IrNiCu2 [Pmm2] by DFT-LDA -> unit-cell volume (Z = 1) 46.61 Å³
LiInP2Se6 [P-31c] by HSEsol -> unit cell volume 482.0 Å³, number of atoms in the cell 20, volume per atom 24.10 Å³